Simulation summary

SCAN predicts that Cu2GaBTe3Se (P1) (remark: doubtful: it includes the strain energy of another functional's geometry) has an energy of mixing from Cu2GaBSe4 and Cu2GaBTe4 in the I-4 structure of 13.86 meV/atom.